Computed values

orthorhombic Cr2SnO5 in Pnna
functional: r²SCAN+U+rVV10
cell volume V (32 atoms): 338.6 Å³

trigonal MgCdTe2 in P3m1
functional: PET-MAD-S 1.6 (machine-learned potential)
cell volume V: 137.9 Å³
number of formula units Z: 1

InN
functional: PBEsol
cell volume V (Z = 2): 61.90 Å³

orthorhombic Mg3InAs3 in C2221
functional: r²SCAN
cell volume V: 705.9 Å³
number of atoms in the cell: 28

tetragonal Hf4NbN5 in I4/mmm
functional: PET-MAD-S 1.6 (machine-learned potential)
cell volume V (20 atoms): 229.8 Å³

rhombohedral Zn3In2Se6 in R3
functional: r²SCAN
cell volume V (hexagonal axes, Z = 3): 844.5 Å³

NbAsS in Immm
functional: PBEsol
cell volume V: 204.3 Å³
number of formula units Z: 4

orthorhombic NbMoCo2Si2 in Pmn21
functional: PBEsol
cell volume V: 151.6 Å³
number of formula units Z: 2

Be8Si8BSb15 in C2
functional: PBEsol
cell volume V (64 atoms): 1472 Å³
volume per atom: 23.00 Å³

tetragonal LiAgPb2Te2F2 in P-4m2
functional: LDA
cell volume V (8 atoms): 165.5 Å³
volume per atom: 20.68 Å³

CdPdO2 in Pmna
functional: r²SCANh
cell volume V: 111.1 Å³
number of atoms in the cell: 8

rhombohedral Na3SmBr6 in R-3
functional: r²SCAN+rVV10
cell volume V (hexagonal axes, 30 atoms): 927.0 Å³

orthorhombic SnSi3 in Pmmn
functional: r²SCAN
cell volume V: 187.3 Å³
number of formula units Z: 2

rhombohedral Y2ScNi9 in R-3m
functional: r²SCAN
cell volume V (hexagonal axes, 36 atoms): 495.0 Å³

Al4P2AsSb in Pmm2
functional: PBE
cell volume V: 188.9 Å³
number of formula units Z: 1

CrFe2Ni5 in I4/mmm
functional: PET-OMat-S (machine-learned potential)
cell volume V: 178.9 Å³
number of atoms in the cell: 16

Pb2ZrSnO6 in Pmm2
functional: PBE
cell volume V (Z = 1): 147.6 Å³

perovskite LuGaO3 in Pnma
functional: LDA
cell volume V (20 atoms): 206.0 Å³
volume per atom: 10.30 Å³

cubic Ga4SbP3 in P-43m
functional: GFN1-xTB (tight binding)
cell volume V: 191.3 Å³
number of formula units Z: 1
volume per atom: 23.91 Å³

orthorhombic La2GaGe2 in Amm2
functional: r²SCAN
cell volume V: 497.6 Å³
number of atoms in the cell: 20

NiCu2Zn9 in P-1
functional: r²SCAN
cell volume V: 155.4 Å³
number of atoms in the cell: 12

orthorhombic Mg6Au5In in Immm
functional: r²SCAN
cell volume V (24 atoms): 435.8 Å³

trigonal Pd9SnPb2 in P-3m1
functional: r²SCAN
cell volume V (Z = 1): 200.0 Å³

monoclinic Sn2P2Se6 in C2/m
functional: optB86b-vdW
cell volume V: 561.2 Å³
number of formula units Z: 2

orthorhombic KCN in Pmmn
functional: r²SCAN
cell volume V: 135.0 Å³
number of atoms in the cell: 6

TiWCu in P4/nmm
functional: revTPSS
cell volume V: 85.98 Å³
number of formula units Z: 2
volume per atom: 14.33 Å³

TlGa25SbAs25 in R3
functional: r²SCANh
cell volume V (hexagonal axes): 3593 Å³
number of atoms in the cell: 156
volume per atom: 23.03 Å³

rhombohedral BeCd2ZnTe4 in R3m
functional: r²SCAN
cell volume V (hexagonal axes): 728.2 Å³
number of atoms in the cell: 24
volume per atom: 30.34 Å³

WS2 in P63/mmc
functional: GFN1-xTB (tight binding)
cell volume V: 102.5 Å³
number of atoms in the cell: 6

LiMgCuSn in F-43m
functional: PET-OMAD-S (machine-learned potential)
cell volume V (16 atoms): 259.6 Å³

Sc2InGa2N5 in Immm
functional: PBEsol
cell volume V: 217.6 Å³
number of atoms in the cell: 20

NaInO2 in P63/mmc
functional: SCAN
cell volume V (Z = 2): 121.4 Å³